First-principles data

L12 YAl₃ (Pm3̄m, No. 221) by DFT-r2SCAN -> unit-cell volume (Z = 1) 76.53 Å³, volume per atom 19.13 Å³
tetragonal NiRh₃Al₄ (P4/mmm, No. 123) by DFT-r2SCAN -> conventional cell volume 102.9 Å³, number of formula units Z 1, volume per atom 12.86 Å³
hexagonal CoHfO₃ (P6₃mc, No. 186) by r2SCAN+U -> cell volume 117.7 Å³, number of atoms in the cell 10
monoclinic Ba₄AsSbBr₂ (P2/m, No. 10) by DFT-PBEsol -> volume of the conventional unit cell 311.0 Å³, number of formula units Z 1
HfTaC2 (P4/mmm) by DFT-PBE -> unit-cell volume 46.78 Å³, number of atoms in the cell 4
Zr2Ir2AlGa3 (Cm) by SevenNet-l3i5 (machine-learned potential) -> cell volume V 272.8 Å³, number of formula units Z 2
orthorhombic VAlB₄ (Immm, No. 71) by DFT-r2SCAN -> unit cell volume 97.68 Å³, number of atoms in the cell 12
hexagonal Pa₃O₈ (P6̄2m, No. 189) by DFT-r2SCAN -> cell volume V (Z = 1) 173.4 Å³
Zn2ScAl3O8 (R-3m) by CHGNet 0.3.0 (machine-learned potential) -> volume of the unit cell (hexagonal axes) 434.9 Å³, number of formula units Z 3, volume per atom 10.35 Å³
triclinic La₂B₄O₉ (P1̄, No. 2) by DFT-r2SCAN -> unit-cell volume (Z = 2) 309.9 Å³, volume per atom 10.33 Å³
rhombohedral Y₃N₂ (R3̄m, No. 166) by DFT-HSE06 -> volume of the conventional unit cell (hexagonal axes, Z = 3) 275.3 Å³, volume per atom 18.35 Å³
RhZn2Al6 (P-62m) by DFT-r2SCAN -> unit-cell volume 137.0 Å³, number of formula units Z 1
tetragonal SrTaPt (P4/nmm, No. 129) by HSE12s -> cell volume V 153.9 Å³, number of atoms in the cell 6, volume per atom 25.65 Å³
monoclinic Pb₂BiIn₃S₈ (C2/m, No. 12) by DFT-r2SCAN -> cell volume 710.1 Å³, number of formula units Z 2
monoclinic AgP₃O₈ (C2/m, No. 12) by r2SCAN+D3(BJ)-ATM (remark: doubtful: it relaxed to a cell whose proportions differ from the given one's by over 8%) -> volume of the conventional unit cell (24 atoms) 275.9 Å³, volume per atom 11.49 Å³
cubic RaHfO₃ (Pm3̄m, No. 221) by DFT-PBEsol -> unit cell volume 73.88 Å³, number of atoms in the cell 5
tetragonal CaTiB₄C₄ (P4/m, No. 83) by MACE-MPA-0 (machine-learned potential) -> unit cell volume 93.43 Å³, number of formula units Z 1
zinc-blende GaAs (F-43m) by HSEsol -> conventional cell volume (Z = 4) 178.2 Å³, volume per atom 22.28 Å³
monoclinic FrSeO₂F (P2₁/m, No. 11) by DFT-r2SCAN (remark: doubtful: the cell isn't fully relaxed) -> unit-cell volume (10 atoms) 242.1 Å³
BaSr2LaIn4 (R-3m) by DFT-r2SCAN -> conventional cell volume (hexagonal axes, 24 atoms) 816.2 Å³
Hf2NiRh5 (Pbam) by DFT-r2SCAN -> cell volume V 234.6 Å³, number of formula units Z 2
tetragonal Mg₃Au₂In (P4/mmm, No. 123) by DFT-r2SCAN -> volume of the unit cell (6 atoms) 115.3 Å³, volume per atom 19.22 Å³
AsI3 (R-3) by LAK -> unit cell volume (hexagonal axes) 1065 Å³, number of formula units Z 6
cubic SnCuGe (F4̄3m, No. 216) by r2SCAN+rVV10 -> cell volume 231.5 Å³, number of formula units Z 4
tetragonal SrRhGa (P4/nmm, No. 129) by OFR2 -> volume of the unit cell (Z = 2) 138.9 Å³, volume per atom 23.16 Å³
monoclinic YLuSi₂O₇ (C2, No. 5) by DFT-PBEsol -> conventional cell volume (Z = 2) 279.7 Å³
Ca4BiTe2I (I4/mmm) by DFT-HSE06 -> unit cell volume (16 atoms) 537.8 Å³
CuAgIn2Te4 (Pm) by PET-MAD-S 1.6 (machine-learned potential) -> unit cell volume 255.5 Å³, number of formula units Z 1
tetragonal TaAu (P4/mmm, No. 123) by MACE-MPA-0 (machine-learned potential) -> cell volume V 34.82 Å³, number of atoms in the cell 2
tetragonal Ti₂HfC₂N (I4mm, No. 107) by DFT (LDA) -> cell volume 124.3 Å³, number of formula units Z 2
monoclinic C₂H₆Hg (P2₁/c, No. 14) by PET-OMAD-S+D3(BJ) (machine-learned potential) -> conventional cell volume 344.2 Å³, number of formula units Z 4
tetragonal LiFe₂P₂ (P4̄m2, No. 115) by DFT-r2SCAN -> cell volume V 86.65 Å³, number of atoms in the cell 5